[r2SCAN] tetragonal Ga3FeAs4 in P-4m2: V/N = 22.4 Å3/atom
[r2SCAN] Pt2NiGe in Fmmm, (010) surface, ending in Pt2Ge2 over Ni: work function φ = 4.84 eV
[r²SCAN with HSE06 band edges] Sr2Bi2O2Se3 in C2/m, F on O's site: zero-phonon energy for hole capture at a centre of charge -1 = 1.12 eV, Franck–Condon shift for hole capture at charge -1 = 0.40 eV, mean energy of the phonons coupled to hole capture by a centre of charge -1 = 18 meV, classical activation energy for non-radiative capture of a hole by the defect with charge -1 = 0.33 eV, luminescence peak if a centre of charge -1 captures a hole radiatively = 0.72 eV, emission FWHM at 300 K for hole capture in charge state -1 = 0.35 eV
[r2SCAN] YZn2 in Imma: imaginary part of the interband dielectric function at 3 eV = 7.7, imaginary part of the interband dielectric function at 5 eV = 8.6
[r²SCAN with HSE06 band edges] TaSi–a-ZrO2 interface (remark: a learned potential made the glass; doubtful): φBp = 3.85 eV
[r²SCAN+rVV10] C26H30N2NiO4P2S4 in P-1: formation energy relative to the convex hull = 207 meV per atom, E_coh = 4.76 eV per atom, D_calc = 1.60 g/cc
[r2SCAN] Ca4OsN4 in P-1: D_calc = 4.94 g/cc, energy above the lowest-energy combination of other phases = 92 meV per atom, E_coh = 4.74 eV per atom
[r²SCAN+rVV10] Re(0001)/PdSe2 monolayer junction (remark: the sheet didn't stay whole): ideal work of separation (unrelaxed) = 4.000 J/m^2, interlayer distance = 2.103 angstrom, contact work function = 5.038 eV, change in E_vac after adding the 2D layer = 0.186 eV